RbPbCrF6 in P3 by r2SCAN+U -> net spin moment 0.33 μB per atom
ε-Hf3N2 by r2SCAN -> modulus of elasticity in shear 152 GPa, E-modulus 371 GPa
K2PuNb3O12 in R-3m by r2SCAN+U -> average Bader volume of K 24.2 Å3, average Bader volume of Pu 13.0 Å3, average Bader volume of Nb 8.9 Å3, average Bader volume of O 16.2 Å3
Cs4Cu3Ag in Pmm2, +2% biaxial strain parallel to (001) by BEEF-vdW -> direction-averaged in-plane stress σip (positive for tension) 0.318 GPa
Ba5Au2In(102) in I4/mcm, Au-terminated, with Ba beneath by r2SCAN -> outward displacement of the outermost Au atoms relative to the slab centre -0.35 Å
Fe3CoPtNi7 in Pmm2 by HSE06 -> calculated VBM–CBM gap 0.00 eV
Y2V2O7 in Fd-3m by PBEsol+U -> frequency of the most intense IR-active phonon 160 cm-1, intensity of the strongest IR band 7763 km/mol, total infrared intensity 19223 km/mol, max. polar LO freq. 684 cm-1
ilmenite-type magnesium metagermanate, point defect As_Ge, 1 of 8 replaced by AM05 -> net spin magnetisation per cell 0.926 μB, maximum site-projected spin moment 0.220 μB
Rb6Er8O12(O2)3 in P-1 by r2SCAN0 (remark: 4f moments left out) -> net spin moment 0.00 μB per atom
ScHf2NiCu2Al3 in Amm2 by r2SCAN -> unscreened Drude plasma frequency ħω_p 3.33 eV, smallest principal Drude plasma energy ħω_p 2.84 eV, lowest volume plasmon energy Ep 15.72 eV, absorptance averaged over the solar spectrum in the opaque limit 44 %, daylight transmission at 10 nm thickness 24 %, bandwidth of hyperbolic dispersion 0.00 eV
ZrAlGa2 in P4/mmm, on the lattice of ZrZnGa2 by PBEsol -> D(E) averaged from about 0.2 eV below to about 0.2 eV above EF 0.436 states/eV per atom, Fermi-surface average of vF 7.199 10⁵ m/s
Sr2MgAs2 in Ibam by r2SCAN+rVV10 -> mh* (∥ c) 0.38 m_0, b-axis hole mass mh,b 0.44 m_0, hole effective mass along the a axis 3.4 m_0
HgCd3Te4 in P-4m2, electrons by r2SCAN with spin–orbit coupling (remark: The undoped crystal's own electrons and holes change the coefficient by 10 μV/K or more up to 10¹⁸ per cm³ at 900 K, and the second set's often at heavier doping and lower temperature too. Those values hang on the gap, and on giving electrons and holes the same relaxation time. r2SCAN usually makes a gap too narrow. HSE06 gives these bands a gap of 0.84 eV) -> S at carrier concentration 1e+18 cm⁻³ and T = 300 K -149 uV/K, S at carrier concentration 1e+19 cm⁻³ and T = 300 K -49 uV/K
NbNiGe in P4/nmm by HSE06 -> D(E) averaged from about 0.2 eV below to about 0.2 eV above EF 0.626 states/eV per atom
NiAuBi2 in P-3m1 by PET-OMat-S (machine-learned potential) -> lowest optical phonon frequency at Γ (imaginary shown as negative) 74.70 cm-1
NaSn2Cl5 in Pnnm by r2SCAN+rVV10 -> per-atom electron population of the occupied Sn(5s) states 1.9, occupied Sn 5s band centre relative to the VBM -4.36 eV, per-atom electron population of the occupied Sn(5p) states 1.4, per-atom electron population of the occupied Cl(3p) states 5.5, occupied Cl 3p band centre relative to the VBM -2.35 eV